We ran DFT (r2SCAN) on Li4Ni3F12 in R-3 and found that its cell volume V (hexagonal axes, Z = 3) is 559.7 Å³.
We ran PET-MAD-S 1.6+D3(BJ) (machine-learned potential) on C2Cl4S2 in P21/c and found that its unit-cell volume is 355.3 Å³, its number of formula units Z is 2 and its volume per atom is 22.21 Å³.
When In2O3 in P3_121 is calculated with MACE-MPA-0 (machine-learned potential), the cell volume V (15 atoms) is 190.8 Å³.
When Fe2NiPt2Cu in Fdd2 is calculated with DFT (r2SCAN), the cell volume V (Z = 8) is 622.1 Å³ and the volume per atom is 12.96 Å³.
When Nb3Ir in Pm-3n is calculated with hybrid DFT (HSE06), the unit cell volume (Z = 2) is 134.9 Å³.
We ran r2SCAN+rVV10 on Bi2MoO5 in Pc and found that its cell volume V is 1214 Å³ and its number of atoms in the cell is 80.
When TcP3 in Pnma is calculated with DFT (r2SCAN), the cell volume V is 246.4 Å³, the number of formula units Z is 4 and the volume per atom is 15.40 Å³.
We ran PET-MAD-S 1.6 (machine-learned potential) on SnGe5N8 in F-43m and found that its unit cell volume is 584.7 Å³ and its number of formula units Z is 4.
When Sc4Bi2N in I4/mmm is calculated with DFT (r2SCAN), the conventional cell volume (Z = 2) is 296.0 Å³ and the volume per atom is 21.14 Å³.
When KNiCrF6 in P4/nmm is calculated with DFT (PBE), the unit-cell volume is 250.9 Å³ and the number of atoms in the cell is 18.
When tetragonal CsAuI3 in I4/mmm is calculated with DFT (r2SCAN), the cell volume V (Z = 4) is 856.9 Å³ and the volume per atom is 42.85 Å³.
When Lu2RuAl in P4/mmm is calculated with DFT (r2SCAN), the unit-cell volume (Z = 2) is 158.7 Å³.
When Ga4Al3Sb4As3 in R3m is calculated with DFT (r2SCAN), the unit cell volume (hexagonal axes) is 1106 Å³ and the number of atoms in the cell is 42.
When Cs2HF in R-3m is calculated with DFT (PBE), the volume of the unit cell (hexagonal axes) is 366.4 Å³, the number of atoms in the cell is 12 and the volume per atom is 30.53 Å³.
We ran SevenNet-0 (machine-learned potential) on Pb4Te2SSe in Pmmm and found that its volume of the conventional unit cell (8 atoms) is 257.6 Å³ and its volume per atom is 32.20 Å³.
We ran DFT (PBEsol) on Ag9In2Sn in P2/m and found that its conventional cell volume is 214.5 Å³, its number of atoms in the cell is 12 and its volume per atom is 17.87 Å³.